DFT results

| compound | space group | method | result |
|---|---|---|---|
| CdCu2SiTeS3 | Cm, No. 8 | HSE06 + SOC | ratio of electrical conductivity to relaxation time at 900 K without doping 0.00019 ×10¹⁸ per Ω m s |
| NbSc2LiN4 | Fmm2, No. 42 | r²SCAN shifted to the HSE06 gap | RI (long-wavelength limit) 2.88; electronic part of the relative permittivity (εel) 8.30; real refractive index (589 nm) 3.21; long-wavelength refractive-index anisotropy 0.139; 589 nm birefringence 0.255; direct absorption edge (α = 1 μm⁻¹) 2.17 eV |